Calculated properties

MgCd3Se3S (#160) / DFT (LDA) / unit cell volume (hexagonal axes): 618.4 Å³ / number of formula units Z: 3 / volume per atom: 25.77 Å³
Mg3Au2InGe3 (#8) / DFT-HSE06 / unit cell volume (Z = 2): 367.0 Å³
MgSnN2 (I-42d) / DFT-r2SCAN / unit cell volume: 223.0 Å³ / number of atoms in the cell: 16 / volume per atom: 13.94 Å³
Cs2RbBiF6 (Fm-3m) / AM05 / unit cell volume: 967.9 Å³ / number of atoms in the cell: 40 / volume per atom: 24.20 Å³
GeH2 (#62) / DFT-PBEsol / unit cell volume: 129.2 Å³ / number of formula units Z: 4
Rb2HfGe3O9 (#176) / r2SCANh / unit cell volume: 474.6 Å³ / number of atoms in the cell: 30
Tl2VO4(AsO4) (#38) / r2SCAN+rVV10 / unit cell volume (24 atoms): 336.7 Å³
TlTaW2Te6 (P-62m) / r2SCAN+rVV10 / unit cell volume: 298.5 Å³ / number of atoms in the cell: 10